First-principles data

Formula & Symmetry & Case & measured & Theory & Calculated band gap [eV] \\
\hline
CrTa2F12 & P-1, triclinic & - & - & HSE06 & 3.55 \\
Sc6Sn2Si & P-62m, hexagonal & - & - & HSE06 & 0.00 \\
MgSc2GeN4 & I-42m, tetragonal & uniaxial strain ∥ [100]: -1% & - & HSE06 & 4.00 \\
InAl3AsSb3 & Cm & at 3 GPa & - & QSGW & 1.37 \\
BaGa2S2Te2 & Cccm, orthorhombic & - & - & HSE06 & 2.18 \\
alpha-gallium nitride & - & strained +3% in shear between [0001] and [1-100] & unstrained GaN (P63mc): band gap = 3.39 eV (bulk) & DD-r2SCANH & 3.47 \\
HgPSeS2 & P-1, triclinic & - & - & HSE06 & 2.32 \\
Yb2O2Te & P-3m1, trigonal & - & - & HSE06 & 0.00 \\
Fe3Al2Ge & P63/mmc & (10-10) surface, 4.2 Å film & - & LDA & 0.00 \\
scandium(III) selenide & Fddd, orthorhombic & ε_biax = +1% in the (001) plane & unstrained Sc2Se3 (Fddd): band gap = 2.13 eV & r²SCAN & 0.99 \\
Hf2ZrSnSe8 & P3m1, trigonal & strained +2.4% in shear between [11-20] and [0001] & - & r2SCAN+D3(BJ) & 0.65 \\
calcium indate & P21/m, monoclinic & - & CaIn2O4 (Pnma): band gap = 3.2 eV (powder, approximate, RuO2-loaded photocatalyst) & DD-PBE0 & 4.36 \\